trigonal CaZn<sub>2</sub>As<sub>2</sub> (P-3m1, #164) was studied in DFT-r2SCAN, where its hole Fröhlich polaron binding energy equals 14 meV and its Fröhlich binding energy for electrons equals 13 meV.

Within DFT-r2SCAN, zinc-blende MgSe (F-43m) is found to have a hole Fröhlich polaron binding energy of 79 meV and a Fröhlich binding energy for electrons of 30 meV.

Within DFT-r2SCAN, Al2CO (R-3m) is found to have a hole Fröhlich polaron binding energy of 163 meV and a Fröhlich binding energy for electrons of 75 meV.

trigonal Ba<sub>3</sub>Te<sub>2</sub>Se (P-3m1, #164) was studied in DFT-r2SCAN, where its hole Fröhlich polaron binding energy equals 42 meV and its Fröhlich binding energy for electrons equals 35 meV.

BaSe2 (C2/c) was studied in DFT-r2SCAN, where its hole Fröhlich polaron binding energy equals 46 meV and its Fröhlich binding energy for electrons equals 20 meV.

monoclinic ordered Zr<sub>0.5</sub>Ti<sub>0.5</sub>O<sub>2</sub> (P2/c, #13) was studied in DFT-r2SCAN, where its hole Fröhlich polaron binding energy equals 232 meV and its Fröhlich binding energy for electrons equals 260 meV.